Computed values

r²SCAN gives hexagonal Mo4CuGeC2 [P-6m2] an elastic constant C33 of 278.2 GPa, an elastic constant C44 of 95.48 GPa, a Poisson's ratio (Hill average) of 0.323, a longitudinal speed of sound in a polycrystal of 6.204 km/s, a transverse speed of sound in a polycrystal of 3.171 km/s and an elastic Debye temperature of 449.5 K.

r²SCAN gives tetragonal Ca3LaSi8 [P-4m2] a plasma frequency of 3.52 eV, a rms Fermi velocity of 5.97 ×10⁵ m/s, a resistivity times mean free path of 26.4 ×10⁻¹⁶ Ω m², a lowest plasma frequency of 2.00 eV, a highest plasma frequency of 4.07 eV and a resistivity times mean free path along best axis of 20.8 ×10⁻¹⁶ Ω m².